Computed values

Q: What does r²SCAN give for BaMg2AuIn (I4mm)?
A: The states at Fermi level with spin-orbit coupling is 0.71 per eV per atom.

Q: What does r²SCAN give for MgMnPt2 (P4/mmm)?
A: The states at Fermi level with spin-orbit coupling is 0.26 per eV per atom and the cohesive energy with spin-orbit coupling is 4.59 eV/atom.

Task: estimate the r²SCAN result for Y4ScIr5 (P4/mmm).
Answer: states at Fermi level with spin-orbit coupling 0.29 per eV per atom and cohesive energy with spin-orbit coupling 6.10 eV/atom

Task: estimate the r²SCAN result for ScTaRu (I4/mmm).
Answer: states at Fermi level with spin-orbit coupling 0.67 per eV per atom and cohesive energy with spin-orbit coupling 6.28 eV/atom

Q: What does r²SCAN give for Pt13In9 (C2/m)?
A: The states at Fermi level with spin-orbit coupling is 0.32 per eV per atom.

Q: What does r²SCAN give for RhPd5Au6 (Immm)?
A: The states at Fermi level with spin-orbit coupling is 0.75 per eV per atom.

Task: estimate the r²SCAN result for Hf4RhZn (P4/mmm).
Answer: states at Fermi level with spin-orbit coupling 0.55 per eV per atom and cohesive energy with spin-orbit coupling 5.57 eV/atom

Task: estimate the r²SCAN result for YAuSi3 (P2/m).
Answer: states at Fermi level with spin-orbit coupling 0.25 per eV per atom

Task: estimate the r²SCAN result for K2PaU3O12 (R-3m).
Answer: states at Fermi level with spin-orbit coupling 0.47 per eV per atom

Q: What does r²SCAN give for InSn2 (C2/m)?
A: The states at Fermi level with spin-orbit coupling is 0.50 per eV per atom.

Task: estimate the r²SCAN result for VPd2Au (Cmcm).
Answer: states at Fermi level with spin-orbit coupling 0.69 per eV per atom

Q: What does r²SCAN give for cubic Laves phase LaIr2?
A: The states at Fermi level with spin-orbit coupling is 0.56 per eV per atom and the cohesive energy with spin-orbit coupling is 6.32 eV/atom.

Task: estimate the r²SCAN result for Mg3HfNi8 (R3m).
Answer: states at Fermi level with spin-orbit coupling 0.77 per eV per atom and cohesive energy with spin-orbit coupling 4.24 eV/atom

Task: estimate the r²SCAN result for Sc2RuAu (P4/mmm).
Answer: states at Fermi level with spin-orbit coupling 0.47 per eV per atom

Q: What does r²SCAN give for Mg3Ir2P2 (Cmcm)?
A: The states at Fermi level with spin-orbit coupling is 0.27 per eV per atom and the cohesive energy with spin-orbit coupling is 4.17 eV/atom.

Q: What does r2SCAN+rVV10 give for La2Y2CBi2 (I4/mmm)?
A: The states at Fermi level with spin-orbit coupling is 0.75 per eV per atom.